Calculated properties

CaIr₂Ge₂ (I4/mmm) by r²SCAN → square root of the per-axis mean-square displacement (MSD) of Ca at 0 K 0.052 Å, square root of the per-axis mean-square displacement (MSD) of Ir at 0 K 0.029 Å, square root of the per-axis mean-square displacement (MSD) of Ge at 0 K 0.036 Å
Sr₆Ag₂Al (Fmmm) by r²SCAN → mean net atomic charge of Sr from Bader analysis 0.99 e, mean net atomic charge of Ag from Bader analysis -1.92 e, mean net atomic charge of Al from Bader analysis -2.09 e
Gd3ZnAlS7 (P63) by r2SCAN and HSE06 → optical dielectric constant 6.06, lattice contribution to the permittivity ε_latt 8.44, refr. index 2.46, optical birefringence 0.054, reflectivity below the band gap 0.178, electronic polarizability 38.6 Å³ per formula unit
GaSb(110) (F-43m) with a CuAlTe₂(110) (I-42d) overlayer by r2SCAN+rVV10 with dielectric-dependent hybrid r2SCAN band edges → valence band offset of CuAlTe₂ with respect to GaSb -0.65 eV